Computed values

BeB2C2 [Pnnm] was studied in r²SCAN, where its cell volume V equals 75.59 Å³ and its number of atoms in the cell equals 10. monoclinic Rb3TaMn2As4 [Cm] was studied in r2SCAN+rVV10, where its cell volume (20 atoms) equals 580.8 Å³. Within Stillinger-Weber (force field), rhombohedral Cd4ZnSTe4 [R3m] is found to have a conventional cell volume (hexagonal axes, 30 atoms) of 925.5 Å³. cubic CoAl2 [Fm-3m] was studied in SCAN+rVV10, where its cell volume V equals 173.3 Å³ and its number of formula units Z equals 4. Within MACE-MPA-0 (machine-learned potential), tetragonal Ge2C [I-4m2] is found to have a volume of the conventional unit cell (12 atoms) of 180.5 Å³ and a volume per atom of 15.04 Å³. monoclinic MgIn2Se2S2 [C2] was studied in r²SCAN, where its unit cell volume equals 378.4 Å³ and its number of atoms in the cell equals 14. Within r2SCAN+D3, B2 ZrRu is found to have a unit cell volume (Z = 1) of 34.14 Å³. Within HSE, tetragonal Sc3FeRh2 [P4/mmm] (remark: doubtful) is found to have a unit cell volume of 101.2 Å³ and a number of atoms in the cell of 6. Within GGA-PBE, rhombohedral YAlN2 [R-3m] is found to have a unit cell volume (hexagonal axes, Z = 3) of 138.8 Å³ and a volume per atom of 11.57 Å³. Within r2SCAN+D3(BJ), HfTeHI [Cm] is found to have a conventional cell volume (Z = 2) of 181.2 Å³. Within PET-MAD-S 1.6 (machine-learned potential), trigonal Mg3Cd3Zn6Se11S [P31m] is found to have a cell volume V (24 atoms) of 595.8 Å³. Within r2SCAN+rVV10, triclinic C10H21NO7Zn [P-1] is found to have a volume of the unit cell (Z = 2) of 633.6 Å³. tetragonal NaCuI2 [P4/mmm] was studied in WC, where its cell volume (Z = 1) equals 105.6 Å³. monoclinic Sr2Cu2TiSe5 [C2/m] was studied in r²SCAN, where its volume of the unit cell (Z = 2) equals 458.7 Å³ and its volume per atom equals 22.94 Å³. Within PBEsol+U, tetragonal BaAg3Ga [I4mm] is found to have a conventional cell volume (10 atoms) of 231.3 Å³. Within r2SCAN+U, monoclinic Zn2CoTeO6 [C2/c] is found to have a unit cell volume of 459.6 Å³ and a number of atoms in the cell of 40. orthorhombic Nb2O5 [Pbam] was studied in GGA-PBEsol, where its conventional cell volume equals 246.9 Å³ and its number of atoms in the cell equals 14. Heusler LiAg2In [Fm-3m] was studied in GGA-PBE, where its volume of the conventional unit cell equals 292.8 Å³ and its number of atoms in the cell equals 16. tetragonal K3ScF6 [I4/m] was studied in GGA-PBEsol, where its unit-cell volume equals 343.0 Å³, its number of atoms in the cell equals 20 and its volume per atom equals 17.15 Å³. Within r²SCAN, orthorhombic CaAu10Ga2 [Fmmm] is found to have a volume of the conventional unit cell (52 atoms) of 982.3 Å³. Within r²SCAN, monoclinic La2PtSi2 [C2/m] is found to have a volume of the conventional unit cell of 465.4 Å³ and a number of atoms in the cell of 20. Within r²SCAN, La6Mg19Al4 [F-43m] is found to have a cell volume V (116 atoms) of 2920 Å³ and a volume per atom of 25.17 Å³. tetragonal Li2Cu2In [P4_12_12] was studied in r²SCAN, where its unit cell volume (20 atoms) equals 282.8 Å³ and its volume per atom equals 14.14 Å³. 2H beta-GaSe was studied in PET-OMAD-S+D3(BJ) (machine-learned potential), where its cell volume equals 183.5 Å³ and its number of formula units Z equals 4.